Simulation summary

PBEsol against the same mixture run on Rb₉Ni₈O₁₇ (space group Imm2), compare: mixture finished: energy in PBEsol above the mixture of its competing phases = 49 meV per atom
PBEsol against the same mixture run on Al₄SiC₄ (space group P6₃mc), compare: mixture finished: energy in PBEsol above the mixture of its competing phases = 48 meV per atom
PBEsol against the same mixture run on ordered Au₃Se₀.₅S₁.₅ (space group P1), compare: mixture finished: energy in PBEsol above the mixture of its competing phases = 36 meV per atom
PBEsol against the same mixture run on KPbF₃ (space group R3c), compare: mixture finished: energy in PBEsol above the mixture of its competing phases = 2 meV per atom
PBEsol against the same mixture run on Pb(OH)₄ (space group Fdd2), compare: mixture finished: energy in PBEsol above the mixture of its competing phases = 45 meV per atom
PBEsol against the same mixture run on Pb2HfTiO6 (space group R3m), compare: mixture finished: energy in PBEsol above the mixture of its competing phases = 11 meV per atom
PBEsol against the same mixture run on NaLa3CdO6 (space group R-3c), compare: mixture finished: energy in PBEsol above the mixture of its competing phases = 42 meV per atom
PBEsol against the same mixture run on Au₃AsSe₃ (space group R3c), compare: mixture finished: energy in PBEsol above the mixture of its competing phases = 52 meV per atom
PBEsol against the same mixture run on ZrBe2 (space group P6/mmm), compare: mixture finished: energy in PBEsol above the mixture of its competing phases = 37 meV per atom
PBEsol against the same mixture run on CuNiO₂ (space group P3₁21), compare: mixture finished: energy in PBEsol above the mixture of its competing phases = 26 meV per atom
PBEsol against the same mixture run on CaBeSi (space group P63/mmc), compare: mixture finished: energy in PBEsol above the mixture of its competing phases = 45 meV per atom
PBEsol against the same mixture run on GeSiO4 (space group R3), compare: mixture finished: energy in PBEsol above the mixture of its competing phases = 62 meV per atom
PBEsol against the same mixture run on Ba3Ho2O6 (space group R-3c), compare: mixture finished: energy in PBEsol above the mixture of its competing phases = 18 meV per atom
PBEsol against the same mixture run on Bi₂PtTeSe₄ (space group P3m1), compare: mixture finished: energy in PBEsol above the mixture of its competing phases = 35 meV per atom
PBEsol against the same mixture relaxed again run on Cs₃SrBr₅ (space group C2/c), compare: mixture finished: energy in PBEsol above the mixture of its competing phases = -2 meV per atom